According to r2SCAN+SOC, Ti5Al (#65) has a unit-cell volume of 202.1 Å³, a number of atoms in the cell of 12 and a volume per atom of 16.84 Å³.
According to SevenNet-l3i5 (machine-learned potential), Bi (#225) has a unit-cell volume (4 atoms) of 126.4 Å³.